{"compound": "triclinic TlGaCl5F", "space_group": "P1, no. 1", "method": "r2SCAN", "D_calc [g/cm^3]": 4.358, "nearest-neighbor distance averaged over all atoms [Å]": 2.259, "a [Å]": 6.011, "lattice parameter b [Å]": 6.101, "c-axis lattice parameter [Å]": 6.481, "nearest-neighbor distance averaged over F atoms [Å]": 1.870}
{"compound": "monoclinic Cs2PuO2Br4", "space_group": "P2_1/c, no. 14", "method": "HSE06", "theoretical minimum direct band gap [eV]": 2.17}
{"compound": "V2RuAg", "space_group": "P4/nmm", "system": "no spin", "method": "r2SCAN", "atomic volume [Å³ per atom]": 14.3}
{"compound": "monoclinic HfO2", "system": "pair made of F incorporated on the O sublattice and Sr incorporated on the Hf sublattice", "method": "HSE06", "metastable (0/-) charge transition level above the VBM [eV]": 0.92, "metastable (0/-) charge transition level below the CBM [eV]": 4.77}
{"compound": "triclinic C15H9BrMnN3O3", "space_group": "P-1, no. 2", "method": "r2SCAN+rVV10", "atomic volume [Å³ per atom]": 11.3}
{"compound": "monoclinic LiCuSnTe3", "space_group": "P2_1/m, no. 11", "method": "HSE06", "remark": "doubtful: it includes the strain energy of another functional's geometry", "formation energy from the elements [eV/atom]": -0.36}
{"compound": "WMoRh6", "space_group": "P-6m2", "method": "r2SCAN", "mean Bader atomic volume of tungsten [Å³]": 13.1, "mean Bader atomic volume of molybdenum [Å³]": 12.5, "mean Bader atomic volume of rhodium [Å³]": 14.4}
{"compound": "InGaAs2", "space_group": "P3m1", "system": "3 + 3 superlattice", "method": "MACE-MPA-0+D3(BJ) (machine-learned potential)", "GH [GPa]": 24.78, "E_VRH [GPa]": 65.34, "Poisson's ratio (Hill)": 0.318, "estimated Vickers hardness (empirical correlation) [GPa]": 3.742, "longitudinal wave speed cL in a polycrystal [km s⁻¹]": 4.161, "transverse wave speed cT in a polycrystalline solid [km s⁻¹]": 2.149}
{"compound": "orthorhombic Hf5Pb2", "space_group": "Cmcm, no. 63", "method": "r2SCAN, with independent particles", "k (film, λ = 365 nm)": 2.16, "365 nm refractive index (RI) of the film": 2.69}
{"compound": "Ca3TlN", "space_group": "Pm-3m", "method": "PBEsol", "magnetization M [μB/atom]": 0.00}
{"compound": "tetragonal Ni7GeSb2P2", "space_group": "I4/mmm, no. 139", "method": "r2SCAN", "spectral width of the hyperbolic regime [eV]": 0.14, "⟨ε2^inter⟩ (800–2500 nm)": 50}
{"compound": "HgMnTeO6", "space_group": "P312", "method": "r2SCAN+U", "theoretical bandgap [eV]": 1.83}
{"compound": "tetragonal Na4ThMo4O16", "space_group": "I4_1/a, no. 88", "method": "r2SCAN + SOC", "valence-band spin-splitting energy [meV]": 0.00, "spin-splitting parameter α of the valence band [eV Å]": 0.00, "CB spin splitting [meV]": 0.00, "conduction band spin splitting parameter αc [eV Å]": 0.00}
{"compound": "orthorhombic RuGa2", "space_group": "Fddd, no. 70", "method": "HSE06 + SOC", "undoped electrical conductivity over relaxation time along the a axis at 600 K [×10¹⁸ per Ω m s]": 0.050, "undoped electrical conductivity over relaxation time along the a axis at 900 K [×10¹⁸ per Ω m s]": 0.56, "intrinsic electrical conductivity in the b direction divided by the relaxation time at 600 K [×10¹⁸ per Ω m s]": 0.025, "intrinsic electrical conductivity in the b direction divided by the relaxation time at 900 K [×10¹⁸ per Ω m s]": 0.30, "conductivity-to-relaxation-time ratio (undoped, c direction, 600 K) [×10¹⁸ per Ω m s]": 0.027, "conductivity-to-relaxation-time ratio (undoped, c direction, 900 K) [×10¹⁸ per Ω m s]": 0.32}
{"compound": "rock-salt CaTe(110)", "space_group": "Fm-3m, no. 225", "system": "top layer half a plane of CaTe, then CaTe", "method": "r2SCAN+rVV10", "surface energy [J/m2]": 0.67}
{"compound": "monoclinic PtRhF6", "space_group": "C2, no. 5", "method": "r2SCAN", "shortest Rh–F distance [Å]": 1.94, "shortest Pt–F distance [Å]": 1.99}
{"compound": "tetragonal Rb2KNi2F7", "space_group": "I4/mmm, no. 139", "system": "T = 300 K", "method": "r2SCAN+U", "frequency below which phonons contribute 50% of κL [1/cm]": 52, "frequency below which phonons contribute 90% of κL [1/cm]": 226}
{"compound": "orthorhombic YPtGa4", "space_group": "Cmcm, no. 63", "method": "r2SCAN", "mean Bader atomic volume of yttrium [Å³]": 15.8, "mean Bader atomic volume of platinum [Å³]": 23.2, "mean Bader atomic volume of gallium [Å³]": 17.4}
{"compound": "monoclinic Cs15NaTa8I48", "space_group": "Cm, no. 8", "method": "r2SCAN+rVV10", "magnetization M [μB/atom]": 0.11}
{"compound": "monoclinic Na2Mg3F8(31-1)", "space_group": "C2/m, no. 12", "method": "r2SCAN", "surface energy [J/m2]": 0.52}
{"compound": "cubic CdSe(110) on a trigonal SiO2(01-11) substrate", "method": "r2SCAN+rVV10 with HSE06 band edges", "conduction-band offset (film minus the substrate) [eV]": -3.14}
{"compound": "cubic HfTcRhSn", "space_group": "F-43m, no. 216", "method": "r2SCAN", "imaginary part of the dielectric constant due to interband transitions at 3 eV": 16, "imaginary part of the dielectric constant due to interband transitions at 5 eV": 15}
{"compound": "MgIn2N2", "space_group": "R-3m", "system": "(10-14) surface, ending in In over N, from the bulk band edges", "method": "r2SCAN", "surface ionization potential (IP) [eV]": 4.05}
{"compound": "Co4CuGa11", "space_group": "P2/m", "method": "r2SCAN", "⟨q_Bader⟩(Co) [e]": -0.59, "⟨q_Bader⟩(Cu) [e]": -0.12, "⟨q_Bader⟩(Ga) [e]": 0.23}